Calculations on AlGe5La12 (No. 71) with r2SCAN meta-GGA yield an avg. spin mag. moment per Al (own + induced) of 0.02 μ_B.